DFT results

With WC, we obtain for rock-salt YSe (Fm-3m) a conventional cell volume (8 atoms) of 184.2 Å³. Calculations on La5CoSi4 (P-1, No. 2) with r²SCAN yield a conventional cell volume of 513.4 Å³ and a number of atoms in the cell of 20.